DFT results

Formula & Space group & Case & measured & Theory & Remark & Static dielectric constant κ \\
\hline
SrLa$_{2}$O$_{4}$ & No. 62 & - & - & r2SCAN & - & 28.8 \\
Cu$_{3}$Ta$_{7}$O$_{19}$ & No. 176 & - & - & r2SCAN & - & 56.7 \\
V$_{4}$Co$_{5}$As$_{5}$ & No. 82 & - & - & r2SCAN & - & 33.5 \\
calcium tellurate & No. 60 & - & - & r2SCAN & - & 9.1 \\
Cs$_{2}$RbTlPd$_{2}$S$_{4}$ & No. 8 & applied [001]–[010] shear of +2.25% & - & PBEsol & doubtful & 15.1 \\
RuOF3 & P212121 & - & - & r2SCAN and HSE06 & - & 9.5 \\
Sr$_{2}$BiAlS$_{5}$ & No. 36 & - & - & r2SCAN & - & 20.7 \\
Lu2CuB4O10 & P21/c & - & - & r2SCAN and HSE06 & - & 10.0 \\
sinoite (disilicon dinitride oxide) & - & applied [001]–[100] shear of +3.38% & unstrained Si2N2O (orthorhombic, Cmc21): static permittivity = 6.1 (ceramic, sintered with Li2O additive) & PBEsol & - & 6.3 \\
AlPOS3 & P1 & - & - & PBEsol & - & 6.9 \\
AgMg$_{2}$AlS$_{4}$ & No. 121 & - & - & r2SCAN & - & 6.9 \\
Mg5ZnTe2SSe3 & P1 & - & - & r2SCAN & - & 7.6 \\
LN-type zinc metatitanate & - & - & ZnTiO3 (R-3): static permittivity = 21 (ceramic, microwave frequency) & r2SCAN+D3(BJ)-ATM & - & 33.3 \\
CaGa$_{2}$SiP$_{4}$ & No. 121 & - & - & PBEsol & doubtful & 14.9 \\
CsVO(PO$_{4}$) & No. 19 & - & - & r2SCAN+U and HSE06 & - & 5.4 \\
beta-bismuth orthoniobate & - & - & BiNbO4 (Pnna): static permittivity = 42.7 (ceramic, microwave, with 0.8 wt% V2O5 sintering aid, sintered 960 C) & r2SCAN & - & 45.7 \\
Ge$_{3}$Si$_{5}$C$_{8}$ & No. 156 & - & - & PBEsol & - & 10.7 \\
CsCuZnTiSe$_{4}$ & No. 3 & - & - & HSEsol & - & 6.5 \\
Sr$_{4}$PtO$_{6}$ & No. 167 & - & - & r2SCAN & - & 14.0 \\
HfZr$_{2}$PbO$_{8}$ & No. 121 & - & - & PBEsol & - & 67.2 \\
LaYS3 & Pnma & - & - & r2SCAN & - & 18.7 \\
ScZn3AlO6 & R3m & - & - & r2SCAN & - & 11.3 \\
BaPtO3 & P63mc & - & - & r2SCAN & - & 12.9 \\
Ca$_{4}$MgZnO$_{6}$ & No. 12 & - & - & PBEsol & - & 18.6 \\